Computed values

MnOF (R-3m) was studied in r2SCAN+U (remark: elastically unstable), where its mass density equals 4.91 g/cm^3.
Within r²SCAN, NbRh3Ge2 (#123) is found to have a mass density of 10.43 g/cm^3, an average nearest-neighbor distance of 2.605 Å, an a of 2.941 Å, a lattice constant c of 10.07 Å and an average Ge-site bond length (8 nearest neighbors) of 2.580 Å.
Ce2SbO2 (#164) was studied in r²SCAN, where its mass density equals 6.88 g/cm^3, its energy relative to competing phases equals 126 meV/atom, its cohesive energy (E_coh) equals 6.04 eV atom⁻¹ and its D(EF) equals 1.47 per eV per atom.
Within r²SCAN, CdGa6GeAs8 (#216) is found to have a mass density of 5.30 g/cm^3, an energy relative to competing phases of 48 meV/atom, a cohesive energy (E_coh) of 3.14 eV atom⁻¹ and a D(EF) of 0.04 per eV per atom.
a-Ta19.1Y6.6Si5.6O68.8 was studied in r2SCAN+rVV10 (remark: a learned potential made the glass), where its ρ equals 6.222 g/cm^3, its E-modulus equals 82.924 GPa, its average coordination number of the cations equals 5.453, its mean bond length equals 2.002 Å and its ΔEf equals -3.167 eV atom⁻¹.
Within r²SCAN, LiPrSb (#129) is found to have a mass density of 5.87 g/cm^3, an energy relative to competing phases of -35 meV/atom and a D(EF) of 0.48 per eV per atom.
Within r2SCAN+rVV10, Mg3(BO3)2 (Pnnm) is found to have a mass density of 3.13 g/cm^3, an energy relative to competing phases of -13 meV/atom and a cohesive energy (E_coh) of 6.12 eV atom⁻¹. In the lab, Mg3(BO3)2 (Pnnm) shows a density of 3.11 g/cm³ (kotoite).
MgSb5 (P-3m1) was studied in r2SCAN+rVV10, where its mass density equals 5.98 g/cm^3, its energy relative to competing phases equals 25 meV/atom, its cohesive energy (E_coh) equals 2.74 eV atom⁻¹ and its D(EF) equals 0.10 per eV per atom.